{"compound": "P-3m1 CaI2(0001) on I4/mmm K2HgO2(001)", "method": "r2SCAN+rVV10", "ideal work of separation [J/m²]": 0.180, "minimum interfacial distance [Å]": 3.57, "interface dipole potential step ΔV [eV]": 0.288}
{"compound": "CoAg2F6", "space_group": "P2_1/c, no. 14", "method": "r2SCAN+U", "occupation n_4d per Ag atom": 9.6, "centroid of the occupied Ag 4d PDOS (E_VBM = 0) [eV]": -1.48, "occupation n_3d per Co atom": 6.6, "centroid of the occupied Co 3d PDOS (E_VBM = 0) [eV]": -5.28, "occupation n_2p per F atom": 5.7, "centroid of the occupied F 2p PDOS (E_VBM = 0) [eV]": -3.53}
{"compound": "Cs2H2Te", "space_group": "C2/c, no. 15", "method": "r2SCAN+rVV10 shifted to the HSE06 gap", "n∞": 1.93, "electronic part of the relative permittivity (εel)": 3.74, "refractive index at 589 nm": 2.04, "zero-frequency electronic birefringence Δn(0)": 0.024, "birefringence value (Δn) at λ = 589 nm": 0.032, "Abbe number": 12}
{"compound": "Li2FeCrP2O8", "space_group": "P2_1/m, no. 11", "method": "r2SCAN+U", "occupation n_2p per O atom": 5.1, "centroid of the occupied O 2p PDOS (E_VBM = 0) [eV]": -5.86}
{"compound": "Ti4MgO8", "space_group": "F-43m, no. 216", "method": "r2SCAN+U", "bulk modulus [GPa]": 127}
{"compound": "SnGa2AgSr", "space_group": "Imm2, no. 44", "method": "hybrid DFT (HSE06)", "remark": "doubtful: it includes the strain energy of another functional's geometry", "formation energy from the elements [eV atom⁻¹]": -0.37}
{"compound": "LaTe2S", "space_group": "Cmcm, no. 63", "method": "r2SCAN+rVV10", "bare conduction-electron plasma energy Ep [eV]": 6.48, "unscreened plasma energy (minimum over polarisation directions) [eV]": 0.23, "lowest plasmon excitation energy [eV]": 15.25, "−ε1/ε2 at 633 nm": 1.1, "opaque-surface solar absorptance α_sol [%]": 38}
{"compound": "MnCuTeO6", "space_group": "P4_2nm, no. 102", "system": "(110) surface, top layer 3 O, then Cu2Mn2Te2O6", "method": "DFT (r2SCAN)", "magnetic moment within the atomic spheres of the uppermost Cu atoms [μ_B]": 0.78}
{"compound": "Ag(100) deposited on CsHgF3(100)", "method": "r2SCAN+rVV10", "remark": "this method failed a lab check: work of separation", "ideal work of separation [J/m²]": 1.18}
{"compound": "Bi2Pb2Te2Se3", "space_group": "P-3m1, no. 164", "system": "scheme: MBD-FI, parts: layers", "method": "HSE06 without dispersion (on r2SCAN+rVV10's structures)", "exfoliation energy (HSE06, no vdW correction) [meV/Å²]": 0.7}
{"compound": "Mn3Mg2O8", "space_group": "P6_3mc, no. 186", "method": "r2SCAN+U", "m(Mn) [μ_B]": 2.61}
{"compound": "Li", "space_group": "I4/mmm", "method": "hybrid DFT (HSE06)", "C13 [GPa]": 11.94, "C33 [GPa]": 15.80, "C44 [GPa]": 9.67, "VRH Poisson's ratio": 0.329, "longitudinal wave speed cL in a polycrystal [km s⁻¹]": 6.004, "polycrystalline transverse sound velocity [km s⁻¹]": 3.032, "experimental value": "Li (Im-3m): longitudinal speed of sound = 6 km/s; Li (bcc, Im-3m): Poisson's ratio = 0.36 (298 K); Li (phase not stated): transverse speed of sound = 2820 m/s (83 K)"}
{"compound": "Fe2VTe4", "space_group": "C2/m", "method": "DFT (r2SCAN)", "Drude plasma energy ħΩ_p [eV]": 1.45, "RMS Fermi velocity [×10⁵ m/s]": 2.05, "electrical resistivity times electron MFP [×10⁻¹⁶ Ω m²]": 54.4, "minimum plasma energy ħω_p [eV]": 0.43, "maximum plasma frequency [eV]": 1.95, "product of resistivity and electron mean free path along the most favourable axis [×10⁻¹⁶ Ω m²]": 35.7}
{"compound": "Mg2RhAu4", "space_group": "I4/mmm", "method": "DFT (r2SCAN)", "interband imaginary permittivity ε″ at 0.5 eV": 54, "interband imaginary permittivity ε″ at 0.75 eV": 33, "interband imaginary permittivity ε″ at 1 eV": 30, "interband imaginary permittivity ε″ at 1.25 eV": 35, "interband imaginary permittivity ε″ at 1.5 eV": 30, "interband imaginary permittivity ε″ at 2 eV": 16}
{"compound": "PuRb2Cl6", "space_group": "Cmc2_1, no. 36", "method": "r2SCAN+U", "hull distance [meV/atom]": 0.0, "density ρ [g/cm3]": 3.71}
{"compound": "V6BaO16", "space_group": "Cm, no. 8", "method": "r2SCAN+U", "G [GPa]": 14, "Young's modulus [GPa]": 37}
{"compound": "Ga3Ir3Ti2HfCa3", "space_group": "Imm2, no. 44", "method": "hybrid DFT (HSE06)", "average distance between Hf and its 8 nearest neighbours [Å]": 2.851}
{"compound": "Heusler GaMnCo2", "method": "DFT (r2SCAN)", "near-Fermi-level density of states (DOS, window half-width ≈ 0.2 eV) [states/eV per atom]": 0.583, "mean magnitude of the group velocity on the Fermi surface [10⁵ m/s]": 2.288, "spin polarization near the Fermi level [%]": 28.59, "maximum local spin moment [μ_B]": 2.837, "experimental value": "ordered moment = 3 μB (L21, for Mn)"}
{"compound": "BiGa3Au4La2", "space_group": "P-4m2, no. 115", "method": "DFT (r2SCAN)", "density of states at the Fermi level [per eV per atom]": 0.47}
{"compound": "Cu13CrGe3S16", "space_group": "P-43n", "method": "DFT (r2SCAN)", "net magnetic moment μ [μB/atom]": 0.02}
{"compound": "MnIn2Zr2Se6", "space_group": "C2/m", "method": "r2SCAN+rVV10", "hull distance [meV/atom]": 49, "cohesive energy of the solid [eV atom⁻¹]": 4.45, "density ρ [g/cm3]": 5.41}
{"compound": "AlS", "space_group": "P63/mmc", "system": "on the lattice of GaS", "method": "PET-OMat-S+D3(BJ) (machine-learned potential)", "lowest zone-center optical phonon frequency (negative if imaginary) [cm-1]": 37.78}
{"compound": "Cu2Be3B", "space_group": "R-3m", "method": "DFT (r2SCAN)", "formation energy from the elements [eV atom⁻¹]": -0.02}
{"compound": "Hf3C2Sb", "space_group": "P6_3/mmc, no. 194", "method": "r2SCAN+D3(BJ)+SOC", "near-Fermi-level density of states (DOS, window half-width ≈ 0.4 eV) [states/eV per atom]": 0.323}
{"compound": "Au2YSr", "space_group": "P4/mmm, no. 123", "method": "DFT (r2SCAN)", "interband imaginary permittivity ε″ at 0.5 eV": 46, "interband imaginary permittivity ε″ at 0.75 eV": 42, "interband imaginary permittivity ε″ at 1 eV": 15, "interband imaginary permittivity ε″ at 1.25 eV": 9.4, "interband imaginary permittivity ε″ at 1.5 eV": 8.6, "interband imaginary permittivity ε″ at 2 eV": 5.4}
{"compound": "MoAs2", "space_group": "C2/m, no. 12", "method": "DFT (r2SCAN)", "root mean square electron velocity on the Fermi surface [×10⁶ m/s]": 0.40, "logarithmic average phonon frequency ω_log [meV]": 19, "Allen–Dynes root-mean-square phonon frequency ω2 [meV]": 22, "λ⟨ω²⟩ [meV²]": 200, "phonon energy at which the cumulative electron-phonon coupling λ(ω) reaches half its total [meV]": 19, "energy of the highest-frequency phonon mode [meV]": 38}
{"compound": "BiCuSe2", "space_group": "Pnma", "method": "r2SCAN+rVV10 shifted to the HSE06 gap", "n∞": 3.78, "electronic part of the relative permittivity (εel)": 14.3, "refractive index at 589 nm": 4.71, "zero-frequency electronic birefringence Δn(0)": 0.151, "birefringence value (Δn) at λ = 589 nm": 0.617, "photon energy hν at the 1 per micron onset of direct absorption [eV]": 1.40}
{"compound": "CaHOF", "space_group": "R3m, no. 160", "system": "-0.8% (0001) biaxial strain", "method": "r2SCAN+D4", "total energy per atom referenced to zero strain [meV/atom]": 0.728, "⟨σ∥⟩ (tension positive) [GPa]": -1.081}
{"compound": "RuYb6O12", "space_group": "R-3, no. 148", "method": "DFT (r2SCAN)", "saturation magnetic polarisation Js [T]": 0.48, "DOS spin polarization at EF [%]": -88}
{"compound": "FeCr2O4", "space_group": "Cmcm", "method": "r2SCAN+U", "formation energy from the elements [eV atom⁻¹]": -2.05, "experimental value": "FeCr2O4 (cubic, Fd-3m): formation enthalpy = -1454 kJ/mol"}
{"compound": "Mg2Ba2P2O", "space_group": "I4/mmm, no. 139", "method": "DFT (r2SCAN)", "lowest zone-center optical phonon frequency (negative if imaginary) [cm-1]": 75.34}
{"compound": "Fe8MnLa3", "space_group": "R3m, no. 160", "method": "r2SCAN + spin-orbit coupling", "magnetocrystalline anisotropy K [MJ/m³]": 0.46, "MCA energy [meV per magnetic atom]": 0.064, "μ₀H_a [T]": 0.92, "magnetic hardness parameter κ": 0.60, "theoretical limit of the magnetic energy product (BH)_max [kJ/m³]": 319, "spin magnetization [T]": 1.27}